DFT results

[GGA-PBEsol] Nb₃Fe₂Cu (P4/mmm, tetragonal): cell volume = 85.33 Å³, number of formula units Z = 1
[DFT-LDA] Na₃Y₂LuS₆ (C2/m, monoclinic): cell volume = 501.6 Å³, number of atoms in the cell = 24